DFT results

Crystal, Space group, Theory, Result
triclinic HgZn2In2Cl6, P-1, r2SCAN+rVV10, volume of the conventional unit cell (11 atoms) 292.6 Å³; volume per atom 26.60 Å³
rhombohedral antimony telluride, -, optB88-vdW, unit cell volume (hexagonal axes) 502.9 Å³; number of formula units Z 3
cubic Bi2Pb2O7, Fd-3m, optB88-vdW, unit-cell volume 1336 Å³; number of atoms in the cell 88
orthorhombic BaCu2SnTe4, I222, r2SCAN+rVV10, cell volume (Z = 2) 519.2 Å³
cubic Co7Si, Fm-3m, PET-OMat-S (machine-learned potential), conventional cell volume (Z = 4) 342.7 Å³; volume per atom 10.71 Å³
HgZn2O3, P3m1, MACE-MPA-0 (machine-learned potential), unit-cell volume (Z = 1) 85.06 Å³
trigonal LiCrSe2, P-3m1, SevenNet-0 (machine-learned potential), volume of the unit cell 75.02 Å³; number of atoms in the cell 4
ZnCdSiGeO6, R3, MACE-MPA-0 (machine-learned potential), unit cell volume (hexagonal axes) 294.8 Å³; number of atoms in the cell 30